| compound | space group | case | theory | result |
|---|---|---|---|---|
| intermetallic Ba3Rh4Zn4 | I-43m | - | r²SCAN | wavelength (dip in reflectance) 580 nm; reflectance (dip in reflectance) 52 % |
| Ca3AsN | Pnma | at 300 K | r²SCAN | median free path (heat carriers) 2.7 nm; median speed (heat carriers) 2.4 km/s; median lifetime (heat carriers) 1.5 ps |
| ZnAs2O4 | P21/c | - | r2SCAN and r2SCAN+rVV10 | static dielectric constant 7.9 |
| SrMg2N2 | P-3m1 | - | r²SCAN | field gradient Vzz (Sr) -6.30 ×10²¹ V/m²; field gradient's asymmetry (Sr) 0.00; quadrupole coupling size (Sr) 46.5 MHz; highest NQR line (Sr) 7.74 MHz; field gradient Vzz (Mg) 1.03 ×10²¹ V/m²; field gradient's asymmetry (Mg) 0.00 |
| erbium nickel boride ErNi4B | P6/mmm | (10-11) face, outermost layer a half-occupied layer of Er, subsurface Ni | r²SCAN | work function 3.85 eV |
| LaBiSnO6 | P-31c | - | r²SCAN | electron Frohlich coupling 2.25; electron polaron binding 126 meV; electron polaron mass 0.93 m_e; mean longitudinal polar phonon 54 meV |
| La2Pt2O7 | Fd-3m | - | HSE06 | computed band gap 2.50 eV |
| intermetallic La4Ni3Ir | Pmm2 | - | r²SCAN | reflectance (450 nm) 55 %; reflectance (550 nm) 58 %; reflectance (633 nm) 57 %; reflectance (650 nm) 57 % |